Simulation summary

We ran r2SCAN+rVV10 on amorphous In$_{0.8}$Zn$_{0.2}$O$_{1.4}$ (remark: a learned potential made the glass) and found that its S$_{vib}$ at T = 300 K is 2.72 k_B per atom and its E$_{ZPE}$ is 59.0 meV per atom.
When amorphous Co$_{84}$Nb$_{16}$ is calculated with r2SCAN (remark: a learned potential made the glass; some cells are partly ordered), the S$_{vib}$ at T = 300 K is 3.73 k_B per atom and the E$_{ZPE}$ is 34.6 meV per atom.